When La3YMn4Si4 [P4mm, #99] is calculated with PBE, the unit-cell volume is 245.4 Å³ and the number of atoms in the cell is 12. We ran r2SCAN+rVV10 on PdSe2Cl6 [C2/c] and found that its unit-cell volume is 945.0 Å³ and its number of atoms in the cell is 36. When Na3InThO5 [Cm] is calculated with r²SCAN, the unit-cell volume is 273.4 Å³ and the number of atoms in the cell is 20. We ran r²SCAN on Co$_{3}$Sn$_{4}$ [C2/m] and found that its unit-cell volume is 251.2 Å³ and its number of formula units Z is 2. We ran PBEsol on PtCo$_{2}$PdNi$_{4}$ [Pmmm] and found that its unit-cell volume is 92.92 Å³, its number of formula units Z is 1 and its volume per atom is 11.62 Å³. We ran WC on CdCl$_{2}$ [I$\bar{4}$2d] and found that its unit-cell volume is 350.5 Å³ and its number of atoms in the cell is 12. We ran Tersoff (force field) on Si$_{5}$C [Imm2] (remark: doubtful: it relaxed to a cell whose proportions differ from the given one's by over 8%) and found that its unit-cell volume is 191.4 Å³ and its number of formula units Z is 2. We ran r²SCAN on La5Sn3C [P63/mcm] and found that its unit-cell volume (18 atoms) is 550.3 Å³.